DFT results

B33 HfPt (Cmcm) by DFT (r2SCAN) => total magnetic moment 0.00 μB per formula unit
tetragonal ErSiTi (P4/nmm) by DFT-PBEsol (remark: doubtful: the cells may be in different spin or electronic states, so their differences needn't come from the stated change) => magnetic moment 2.70 μB/formula unit
monoclinic Be2P3SbSn2 (C2) by DFT (r2SCAN) => magnetic moment per formula unit 0.00 μB
monoclinic Fe2Hf5O13 (Cm) by DFT-PBE => net magnetic moment 0.00 μB per formula unit
tetragonal ClI5NpRb2 (I4mm) by r2SCAN+rVV10 => total spin moment per formula unit 0.00 μB
2H-AuAlO2 (P63/mmc) by r2SCAN+rVV10 => total magnetic moment per formula unit 0.00 μB
KTlCl4 (I41/a) by r2SCAN+rVV10 => total magnetic moment 0.00 μB/formula unit
tetragonal CaMo2O4 (I41/amd) by BEEF-vdW => magnetic moment 0.00 μB per formula unit
trigonal O6RuSrTe (P312) by N12 (remark: other calculations of this phase find no net moment) => net moment per formula unit 2.00 μB
tetragonal Mn3RuSi4Y2 (P-4m2) by DFT (r2SCAN) => magnetic moment 3.09 μB/formula unit
CsCl-type CoSi (Pm-3m) by DFT (LDA) => net magnetic moment 0.22 μB/formula unit
orthorhombic N4V5Zr3 (Pmm2) by DFT-PBE => magnetic moment per formula unit 0.00 μB
hexagonal N2SiTi3 (P63/mmc) by DFT-PBEsol => total magnetic moment 0.00 μB per formula unit
trigonal ReSe2Te4Ti2 (P3m1) by rVV10 (remark: another spin order may be lower) => total magnetic moment 0.62 μB/formula unit
rhombohedral Cl6NaRu (R-3m) by r2SCAN+rVV10 => M_tot per f.u. 0.00 μ_B
monoclinic CrFeK2O9V2 (P21/m) by DFT (r2SCAN) (remark: the magnetic order is undecided) => total magnetic moment 3.0 μB/formula unit